sodium tetrafluoroscandate (I4/mcm, no. 140) / r2SCAN meta-GGA / net magnetization: 0.0 μB/atom
PtS (P42/mmc), -0.75% uniaxial strain along [001] / DFT (PBEsol) (remark: doubtful) / directional harmonic mean hole mass ⟨1/mh*⟩⁻¹: 0.334 m_e
BaRhPb (Pnma), (101) surface / DFT (PBE) / surface energy σ: 0.4 J/m²
β-antimony dioxide / r2SCAN+D3 / energy relative to competing phases: -86 meV atom⁻¹